Computed values

orthorhombic Y5HfZn6 in Immm, No. 71 was studied in r²SCAN, where its density of states at the Fermi energy equals 0.70 per eV per atom.

Within r²SCAN, tetragonal Ca2ZnIn in P4/mmm, No. 123 is found to have a density of states at the Fermi energy of 0.40 per eV per atom.

monoclinic Na3Y2MnSe6 in C2/m, No. 12 was studied in r²SCAN, where its density of states at the Fermi energy equals 0.16 per eV per atom.

Within r²SCAN, tetragonal MnPd14Sn in P4/mmm, No. 123 is found to have a density of states at the Fermi energy of 1.00 per eV per atom.

TiCo4Ir in F-43m was studied in r²SCAN, where its density of states at the Fermi energy equals 0.69 per eV per atom.

Within r²SCAN, orthorhombic GaCr2V2Se8 in Imm2, No. 44 is found to have a density of states at the Fermi energy of 0.12 per eV per atom.

Tb3Co2Ge4 in C2/m was studied in r²SCAN, where its density of states at the Fermi energy equals 0.46 per eV per atom.

cubic Ti6ZnIn in Pm-3, No. 200 was studied in r²SCAN, where its density of states at the Fermi energy equals 0.55 per eV per atom.

Within r²SCAN, orthorhombic Ca3Cu2Zn2Si4 in Immm, No. 71 is found to have a density of states at the Fermi energy of 0.36 per eV per atom.

Within r²SCAN, tetragonal TaW7 in P4/mmm, No. 123 is found to have a density of states at the Fermi energy of 0.31 per eV per atom.

tetragonal MnPt2Au in I4/mmm, No. 139 was studied in r²SCAN, where its density of states at the Fermi energy equals 0.50 per eV per atom.

Within r²SCAN, hexagonal ScSe (scandium monoselenide) in P-6m2, No. 187 is found to have a density of states at the Fermi energy of 0.28 per eV per atom.

Within r²SCAN, Fe2Sb3Se in Pm is found to have a density of states at the Fermi energy of 0.37 per eV per atom.

cubic GdPt4In in F-43m, No. 216 was studied in r²SCAN, where its density of states at the Fermi energy equals 0.55 per eV per atom.

Within r²SCAN, Ba8PtAs2 in C2/m is found to have a density of states at the Fermi energy of 0.72 per eV per atom.

Within r²SCAN, monoclinic Ta2Nb9 in C2/m, No. 12 is found to have a density of states at the Fermi energy of 1.39 per eV per atom.